Crystal; Symmetry; Method; Remark; Result
HfNb₂Mo; P4/mmm; rMS-RPBEl; -; volume of the unit cell (Z = 1) 72.52 Å³
PbSi₂; C2/m; DFT-PBE; -; "volume of the unit cell 318.4 Å³; number of formula units Z 4"
In₂AlSb₃; Cm; DFT-PBEsol; -; "volume of the unit cell 392.7 Å³; number of formula units Z 2"
TiCo₅; F4̄3m; DFT-r2SCAN; doubtful; "volume of the unit cell 283.3 Å³; number of atoms in the cell 24"
La₄CoZn; F4̄3m; DFT-PBE; -; volume of the unit cell (96 atoms) 2687 Å³
Ca₁₀Si₃O₁₂(SO₄)₃F₂; Pm; DFT-r2SCAN; -; "volume of the unit cell 531.3 Å³; number of formula units Z 1"
Sr₄Al₂Ge₂BiAs; Pm; DFT-PBEsol; -; "volume of the unit cell 303.9 Å³; number of formula units Z 1; volume per atom 30.39 Å³"
ThUTe2; P4/mmm; DFT-r2SCAN; -; volume of the unit cell (Z = 1) 126.0 Å³
CuAl2Si; P63/mmc; SevenNet-l3i5 (machine-learned potential); doubtful: it relaxed to a cell whose proportions differ from the given one's by over 8%; "volume of the unit cell 126.8 Å³; number of formula units Z 2; volume per atom 15.85 Å³"
Hf2NbC2; R-3m; PET-OMAD-S (machine-learned potential); -; "volume of the unit cell (hexagonal axes) 209.4 Å³; number of atoms in the cell 15; volume per atom 13.96 Å³"
Nb3Ag; P2/m; DFT-PBEsol; -; "volume of the unit cell 68.87 Å³; number of formula units Z 1"
MoCr₈; I4/mmm; DFT-r2SCAN; -; volume of the unit cell (18 atoms) 238.3 Å³
Ba₂CuO₂ClBr; Fmm2; MACE-MPA-0 (machine-learned potential); -; "volume of the unit cell 627.6 Å³; number of formula units Z 4"
hexagonal K₃Sb; -; PET-OMAD-S+D3(BJ) (machine-learned potential); -; "volume of the unit cell 307.0 Å³; number of atoms in the cell 8; volume per atom 38.38 Å³"
MgZnBeTe₃; P3₁; r²SCAN+rVV10; -; "volume of the unit cell 1494 Å³; number of atoms in the cell 54"
TiHf₃C₃N; R3m; DFT-PBE; -; "volume of the unit cell (hexagonal axes, Z = 3) 283.1 Å³; volume per atom 11.80 Å³"
LiAlTe₂; R3m; MACE-MPA-0 (machine-learned potential); -; volume of the unit cell (hexagonal axes, 12 atoms) 361.8 Å³
B2 RuAl; Pm-3m; DFT-PBEsol; -; volume of the unit cell (2 atoms) 26.46 Å³
In2PAs; P3m1; DFT-PBE; -; "volume of the unit cell 336.2 Å³; number of atoms in the cell 12"
SrCa₂LaIr; P4/mmm; DFT (LDA); -; "volume of the unit cell 171.0 Å³; number of formula units Z 1; volume per atom 34.19 Å³"
Th8Cd3Cu; P422; DFT-r2SCAN; -; "volume of the unit cell (12 atoms) 344.2 Å³; volume per atom 28.69 Å³"
YScInN3; Cmmm; SevenNet-0+D3(BJ) (machine-learned potential); -; "volume of the unit cell 310.6 Å³; number of formula units Z 4"
HfGeO₄; I4₁/a; r²SCAN+D3; -; "volume of the unit cell 246.2 Å³; number of formula units Z 4"
YCuAs₂; P4/nmm; r²SCAN+rVV10; -; volume of the unit cell (8 atoms) 147.9 Å³
LaOBr; P4/nmm; PET-OMAD-S+D3(BJ) (machine-learned potential); doubtful: it relaxed to a cell whose proportions differ from the given one's by over 8%; "volume of the unit cell 122.6 Å³; number of formula units Z 2"
Na2HgSiTe4; I-42m; r²SCAN+rVV10; -; volume of the unit cell (Z = 2) 467.5 Å³
Cd3HgSSe3; Amm2; Stillinger-Weber (force field); -; "volume of the unit cell 432.5 Å³; number of formula units Z 2"
bixbyite Ga₂O₃; -; DFT-PBEsol; -; volume of the unit cell (Z = 16) 801.4 Å³
ScZr2Au3Al3; Amm2; DFT-HSE06; -; "volume of the unit cell 332.4 Å³; number of atoms in the cell 18; volume per atom 18.47 Å³"
PtTe₂; Pnnm; optPBE-vdW; -; volume of the unit cell (Z = 2) 161.7 Å³
Sn₂Si₃; R3m; GFN1-xTB (tight binding); -; "volume of the unit cell (hexagonal axes) 783.4 Å³; number of atoms in the cell 30"
Li₃Sc₃Te₂O₁₂; P1; r²SCAN+rVV10; -; "volume of the unit cell 227.6 Å³; number of formula units Z 1"